{"compound": "ZrSiBi", "space_group": "I4/mmm", "method": "r2SCAN+rVV10", "conventional cell volume [Å³]": 257.2, "number of atoms in the cell": 12}
{"compound": "WHfCN", "space_group": "P3m1", "method": "PBEsol", "conventional cell volume (Z = 1) [Å³]": 44.02, "volume per atom [Å³]": 11.01}
{"compound": "In3NAs2", "space_group": "Imm2", "method": "PBEsol", "conventional cell volume [Å³]": 278.5, "number of atoms in the cell": 12, "volume per atom [Å³]": 23.21}
{"compound": "PtGe2O4", "space_group": "P21/c", "method": "LDA", "conventional cell volume [Å³]": 162.4, "number of formula units Z": 2, "volume per atom [Å³]": 11.60}
{"compound": "AgScPo2", "space_group": "P3m1", "method": "r2SCAN+rVV10", "conventional cell volume [Å³]": 125.6, "number of formula units Z": 1, "volume per atom [Å³]": 31.39}
{"compound": "Al5NP3As", "space_group": "Imm2", "method": "PBEsol", "conventional cell volume (20 atoms) [Å³]": 366.5, "volume per atom [Å³]": 18.32}
{"compound": "Ti4WCu3", "space_group": "P4/mmm", "method": "r2SCAN", "conventional cell volume (8 atoms) [Å³]": 119.0}
{"compound": "Ni2Fe2W", "space_group": "C2/m", "method": "r2SCAN", "conventional cell volume (Z = 2) [Å³]": 119.8, "volume per atom [Å³]": 11.98}
{"compound": "In2AsSb", "space_group": "R3m", "method": "PBEsol", "conventional cell volume (hexagonal axes) [Å³]": 753.7, "number of atoms in the cell": 24, "volume per atom [Å³]": 31.41}
{"compound": "C18H16N2S4", "space_group": "P-1", "method": "r2SCAN+D3(BJ)", "conventional cell volume [Å³]": 442.2, "number of formula units Z": 1}
{"compound": "ZnCd5Te3SSe2", "space_group": "Cm", "method": "HSE06", "conventional cell volume [Å³]": 728.3, "number of atoms in the cell": 24}
{"compound": "Pt2Cr2TiTa3", "space_group": "I4mm", "method": "PBEsol", "conventional cell volume [Å³]": 242.0, "number of formula units Z": 2}
{"compound": "AlGa4BN6", "space_group": "P3m1", "method": "r2SCAN0", "conventional cell volume [Å³]": 122.2, "number of formula units Z": 1, "volume per atom [Å³]": 10.18}
{"compound": "UPt2Ge2", "space_group": "P4/nmm", "method": "PET-OMat-S (machine-learned potential)", "conventional cell volume (Z = 2) [Å³]": 188.3, "volume per atom [Å³]": 18.83}
{"compound": "NbTiN", "space_group": "P4/nmm", "method": "HSEsol", "conventional cell volume [Å³]": 74.04, "number of atoms in the cell": 6}
{"compound": "NiRu5", "space_group": "P4/mmm", "method": "PET-OMat-S (machine-learned potential)", "conventional cell volume (6 atoms) [Å³]": 80.20, "volume per atom [Å³]": 13.37}
{"compound": "CrCa2O3I", "space_group": "P4/nmm", "method": "rVV10", "conventional cell volume [Å³]": 239.6, "number of atoms in the cell": 14, "volume per atom [Å³]": 17.11}
{"compound": "Ce4O3Cl4", "space_group": "Pmm2", "method": "r2SCAN+U", "conventional cell volume (Z = 1) [Å³]": 226.2}
{"compound": "InAg3La2", "space_group": "Cm", "method": "PET-OMat-S (machine-learned potential)", "conventional cell volume (12 atoms) [Å³]": 306.3}
{"compound": "Mo4WGe3", "space_group": "I4/mcm", "method": "PET-MAD-S 1.6 (machine-learned potential)", "conventional cell volume [Å³]": 482.0, "number of formula units Z": 4}
{"compound": "LiI", "space_group": "Fm-3m", "method": "PBE+D3(BJ)", "conventional cell volume [Å³]": 204.2, "number of atoms in the cell": 8}
{"compound": "Co5Ru4", "space_group": "I4/mmm", "method": "PBEsol", "conventional cell volume (18 atoms) [Å³]": 207.3, "volume per atom [Å³]": 11.52}
{"compound": "Al2CuAuTe4", "space_group": "C2", "method": "PET-OMat-S (machine-learned potential)", "conventional cell volume [Å³]": 470.1, "number of atoms in the cell": 16}
{"compound": "scheelite-type HfGeO4", "method": "PBEsol", "conventional cell volume [Å³]": 246.9, "number of formula units Z": 4, "volume per atom [Å³]": 10.29}
{"compound": "FeSm2SrSe5", "space_group": "I4/mcm", "method": "r2SCAN", "conventional cell volume (Z = 4) [Å³]": 906.1, "volume per atom [Å³]": 25.17}
{"compound": "ZnTa8", "space_group": "I4/mmm", "method": "PBEsol", "conventional cell volume [Å³]": 312.2, "number of atoms in the cell": 18}
{"compound": "Pb2Co", "space_group": "I4/mcm", "method": "SCAN+rVV10", "conventional cell volume [Å³]": 241.1, "number of formula units Z": 4}
{"compound": "Sr3CaS4", "space_group": "P4/mmm", "method": "r2SCAN+D3(BJ)-ATM", "conventional cell volume [Å³]": 209.4, "number of formula units Z": 1}
{"compound": "Ir2Lu", "space_group": "Fd-3m", "method": "optB86b-vdW", "conventional cell volume [Å³]": 416.6, "number of formula units Z": 8, "volume per atom [Å³]": 17.36}
{"compound": "GaSbO4", "space_group": "P21212", "method": "HSE06", "conventional cell volume [Å³]": 126.7, "number of atoms in the cell": 12}
{"compound": "Sn3MgCs2Se8", "space_group": "P212121", "method": "HSE06", "remark": "it relaxed far from the starting structure", "conventional cell volume (56 atoms) [Å³]": 2072}
{"compound": "Pt2ThB2C", "space_group": "I4/mmm", "method": "r2SCAN", "conventional cell volume (12 atoms) [Å³]": 159.8}